| Crystal | Space group | System | Functional | Remark | Result |
|---|---|---|---|---|---|
| Ag5ScIn4S10 | #122 | - | r2SCAN+rVV10 | - | net moment 0.00 μB per atom |
| GaSb/In0.875Al0.125As0.8125Sb0.1875 on GaSb(001) | - | - | HSE06 with spin–orbit coupling | - | electron barrier from the first layer into the second -0.706 eV; hole barrier from the first layer into the second 0.478 eV; theoretical first layer's gap 0.589 eV; theoretical second layer's gap 0.362 eV |
| La2FeIr3P4 | #115 | - | r²SCAN | - | plasma frequency 2.49 eV; rms Fermi velocity 3.00 ×10⁵ m/s; resistivity times mean free path 27.2 ×10⁻¹⁶ Ω m²; lowest plasma frequency 1.48 eV; highest plasma frequency 2.86 eV; resistivity times mean free path along best axis 22.0 ×10⁻¹⁶ Ω m² |
| TcH3C2O2Cl2 | #2 | - | r2SCAN+rVV10 | - | net moment 0.00 μB per atom |
| Sr3Pd3Zn8 | Immm | - | r²SCAN | - | mean Bader basin volume (Sr) 18.8 Å³; mean Bader basin volume (Pd) 22.2 Å³; mean Bader basin volume (Zn) 19.4 Å³ |
| MgZnGe2As4 | #5 | - | r2SCAN+rVV10 | - | shear modulus 35 GPa; Young's modulus 90 GPa |
| CaZrGe2O7 | #5 | - | r²SCAN | - | largest longitudinal e 2.00 C/m²; size of hydrostatic d 2.1 pC/N |
| ZrMn2 | #166 | - | r²SCAN | - | nearest neighbours (Mn–Mn) 2.55 Å; nearest neighbours (Zr–Mn) 2.98 Å |
| Cu8Ga | I4/mmm | +2% uniaxial strain along [001] | r²SCAN | - | lattice constant a 7.565 Å; lattice constant c 3.720 Å; density 9.017 g/cm³; mean distance to the nearest neighbour 2.506 Å; shortest distance from Cu to its first shell of neighbours 2.493 Å; longest distance from Cu to its first shell of neighbours 2.587 Å |
| CuZnF5 | C2/c | - | HSE06 | - | theoretical least direct gap 3.00 eV |
| F-43m TiPtGe(110) on P63/mmc WSe2(0001) | - | - | r2SCAN+rVV10 with HSE06 band edges | - | valence offset (film less substrate) 0.509 eV; conduction offset (film less substrate) 0.598 eV |
| KTcF8 | #129 | - | r²SCAN | - | field gradient Vzz (K) 1.27 ×10²¹ V/m²; field gradient's asymmetry (K) 0.00; quadrupole coupling size (K) 1.85 MHz; highest NQR line (K) 0.924 MHz; field gradient Vzz (Tc) 10.2 ×10²¹ V/m²; field gradient's asymmetry (Tc) 0.00 |
| Y3ZnAl2 | #123 | - | r²SCAN | - | resistivity times mean free path along worst axis 32.4 ×10⁻¹⁶ Ω m² |
| K2UPuO6 | Fm-3m | - | r²SCAN | - | magnetisation 0.29 T |
| FeIrCo4 | #47 | (110)-oriented surface, film thickness 6.2 Å | SevenNet-l3i5 (machine-learned potential) | not the ground state | surface energy 2.64 J/m² |
| KOsTeO6 | #149 | recoil-free γ-ray resonance absorption by osmium-189 | r²SCAN | - | isomer shift against a source of ¹⁸⁹Ir (Os) -0.17 mm/s |
| Zr2PdSi2 | Immm | +2% uniaxial strain along [010] | r²SCAN | - | lattice constant a 3.781 Å; lattice constant b 5.515 Å; lattice constant c 8.222 Å; density 6.683 g/cm³; mean distance to the nearest neighbour 2.567 Å; shortest distance from Pd to its first shell of neighbours 2.452 Å |
| La2HfN2Se2 | #139 | - | HSE06 | - | electronic permittivity 7.99; refractive index 2.83; birefringence 0.009; reflectance below the gap 0.228; electronic polarisability 23.5 Å³ per formula unit |
| trigonal Co2AlSi2 (0001) on top of hexagonal Si3N4 (0001) | - | - | r2SCAN+rVV10 | - | shortest distance across 1.78 Å; interface dipole 0.0664 eV |
| Na2Cu2ZrS4 | #12 | magnesium substituting for sodium, growth conditions most conducive to defect formation | r2SCAN with HSE06 band edges | further charges may be stable | formation energy with Fermi level in mid gap 1.26 eV |
| Y2Zr2GaSb | #107 | - | r²SCAN | - | interband ε2 (3 eV) 11; interband ε2 (5 eV) 7.1 |
| Sn4SSeTe2 | R3m | at 3 GPa | HSE06 | - | theoretical band gap 0.00 eV |
| LiNiOF2 | #14 | - | HSE06 | - | sizes of the largest moments within atomic spheres (Ni) 1.74 μB |
| CaMgVF6 | #163 | - | r2SCAN+U | - | magnetisation 0.30 T |